Computed values

With RPBE, we obtain for the (102) surface plane of stannite Cu₂HgSnTe₄ an adsorption energy of H by RPBE of 0.07 eV.
Calculations on the (111) surface of Ca2Co20CuB6 in Fm-3m with RPBE yield an adsorption energy of H by RPBE of -0.62 eV.
With RPBE, we obtain for the (10-14) surface plane of rhombohedral Ti₂CN in #166 (slab: large) an adsorption energy of H by RPBE of 0.145 eV.
With RPBE, we obtain for the (10-11) surface plane of rhombohedral Ba₃Au₂ in #148 (remark: relaxed again to a volume 9% larger than its try's) an adsorption energy of H by RPBE of -0.429 eV, an adsorption energy of CO by RPBE of -0.68 eV and an adsorption energy of H less that of CO by RPBE of 0.25 eV.
With RPBE, we obtain for the (001) surface plane of monoclinic V₃Ni₉Cu₃Zn in #11 (slab: large) an adsorption energy of H by RPBE of -0.29 eV, an adsorption energy of S by RPBE of -0.90 eV and an adsorption energy of H less that of S by RPBE of 0.61 eV.
With RPBE, we obtain for the (101) surface plane of tetragonal PbO in #88 (remark: relaxed again to a c axis 10% longer than its try's) an adsorption energy of H by RPBE of -0.18 eV.
Calculations on the (210) surface plane of orthorhombic MnNiAs in #62 with RPBE yield an adsorption energy of H by RPBE of -0.43 eV, an adsorption energy of OH by RPBE of -0.03 eV and an adsorption energy of H less that of OH by RPBE of -0.40 eV.
Calculations on the (010) surface of WAlB in Cmcm with RPBE yield an adsorption energy of H by RPBE of -0.75 eV.